Calculated properties

Formula & Space group & Case & Method & Surface EA (DD-RSH-CAM) [eV] & Surface ionisation potential of the most stable crystal face calculated with DD-RSH-CAM [eV] & measured \\
\hline
In$_2$O$_3$ (indium(III) oxide) & Pnma & (010) facet & DD-RSH-CAM, as a correction to r2SCAN & 4.51 & 6.75 & In2O3 (Ia-3): surface electron affinity = 4.45 eV, surface ionisation energy = 8.15 eV \\